Compound & Space group & Theory & B$_{0}$ [GPa] \\
\hline
KHo2CuSe4 & Cmcm & r²SCAN+rVV10 & 53 \\
orthorhombic perovskite bismuth indate & Pna2$_{1}$, No. 33 & r2SCAN & 105 \\